Simulation summary

Formula & Symmetry & Theory & Result \\
\hline
cubic BaIr & Pm$\bar{3}$m & PBE & crystallographic density D$_{x}$ 10.20 g cm⁻³; energy relative to competing phases 483 meV atom⁻¹; cohesive energy (E$_{coh}$) 4.18 eV/atom; DOS(E$_{F}$) 1.01 per eV per atom \\
triclinic LiAlCrVO$_{7}$ & P1 & r²SCAN+U & crystallographic density D$_{x}$ 3.43 g cm⁻³ \\